First-principles data

formula  space group  theory  remark  result
HfMn4Ga  F-43m, #216  DFT-r2SCAN  -  ε1 at 633 nm -6.4; ε2 at 633 nm 30
Zr3ZnO  Cmcm, #63  DFT-r2SCAN  -  intrinsic resistivity at 300 K 55.0 micro-ohm cm
Nb2BeB  Amm2, #38  DFT-r2SCAN  -  volume per atom 12.2 Å3/atom
Mg2HgZnTe2Se2  Pmm2, #25  DFT-r2SCAN  -  mean electronic dielectric constant ε∞ 6.571; static refractive index n(0) averaged over directions 2.563
Sr(111)/C(110) (diamond structure) stack  -  r²SCAN+rVV10  this method failed its lab check  work of separation 2.85 J/m²; work of adhesion (lesser of the work of separation and twice the metal surface energy) 0.86 J/m²; Young–Dupré contact angle 0 deg
Nd3CuSnSe7  P63, #173  r²SCAN+rVV10  -  volume per atom 25.2 Å3/atom
HfZrPt2Pd4  P4/mmm, #123  DFT-r2SCAN  -  589 nm reflectivity 62.15 %; index of refraction n for 589 nm light 6.244; extinction coefficient at 589 nm 3.677; index of refraction n for 193 nm light 1.139; extinction coefficient at 193 nm 2.196
B2Cl4  Pbca  r²SCAN+rVV10  -  smallest boron–boron separation d_min 1.70 Å; NN B–Cl separation 1.74 Å
LaY3Pd2  Pmc21, #26  DFT-r2SCAN  -  ε2 at 3 eV excluding the intraband (Drude) term 9.7; ε2 at 5 eV excluding the intraband (Drude) term 7.8
K2LiSb3O9  Pnn2, #34  DFT-HSE06  -  computed direct gap Eg^dir 4.04 eV
α-tantalum hemicarbide  P-3m1, #164  HSEsol  doubtful  average Fermi velocity 4.889 10⁵ m/s
Ti3VFe4  P4/mmm  MACE-MPA-0 (machine-learned potential)  -  single-crystal elastic constant C44 87.61 GPa; Voigt-Reuss-Hill Poisson ratio ν_VRH 0.273; speed of sound (longitudinal, polycrystalline) 6.573 km/s; transverse sound velocity vt of the polycrystalline aggregate 3.672 km/s; Debye temperature (elastic) 521.8 K